Computed values

- PrTl3Te4 (R-3m, rhombohedral): DFT-r2SCAN mass density 7.44 g/cm³, electronic density of states at the Fermi level N(EF) 0.278 per eV per atom
- Lu2O3 (R-3c): DFT-r2SCAN mass density 9.72 g/cm³, cohesive energy 7.25 eV atom⁻¹; vs measured: Lu2O3 (bcc, Ia-3): density 9.42 g/cm³
- Co2ThB2C (I4/mmm, tetragonal): DFT-r2SCAN mass density 9.46 g/cm³, energy above the convex hull of competing phases 10 meV/atom, cohesive energy 6.32 eV atom⁻¹, electronic density of states at the Fermi level N(EF) 0.21 per eV per atom
- CuCo(CO3)2 (P21/c): DFT-r2SCAN mass density 4.34 g/cm³, energy above the convex hull of competing phases 4 meV/atom, cohesive energy 5.36 eV atom⁻¹
- Al2Mo (P6_222, hexagonal): DFT-r2SCAN mass density 5.47 g/cm³, energy above the convex hull of competing phases 186 meV/atom, cohesive energy 4.45 eV atom⁻¹, electronic density of states at the Fermi level N(EF) 0.63 per eV per atom
- PdNiCsF5 (Imma, orthorhombic): r2SCAN+U mass density 5.07 g/cm³, energy above the convex hull of competing phases -1 meV/atom
- W2ReB3 (Cmcm): DFT-r2SCAN mass density 15.88 g/cm³, energy above the convex hull of competing phases 101 meV/atom, cohesive energy 7.28 eV atom⁻¹, electronic density of states at the Fermi level N(EF) 0.38 per eV per atom
- type-I clathrate Ba4Si23: DFT-r2SCAN mass density 3.58 g/cm³, energy above the convex hull of competing phases 71 meV/atom, cohesive energy 4.41 eV atom⁻¹, electronic density of states at the Fermi level N(EF) 0.58 per eV per atom